- NbNi$_{2}$S$_{3}$ (space group No. 11): r²SCAN+rVV10 unit cell volume (12 atoms) 204.2 Å³
- TiNb$_{4}$Te$_{2}$Se$_{6}$ (space group No. 194): r2SCAN unit cell volume 570.4 Å³, number of atoms in the cell 26, volume per atom 21.94 Å³
- ZrAgAl (space group No. 74): r2SCAN unit cell volume (12 atoms) 219.4 Å³, volume per atom 18.28 Å³
- MgZr2O5 (space group Cmcm): r2SCAN unit cell volume 431.4 Å³, number of atoms in the cell 32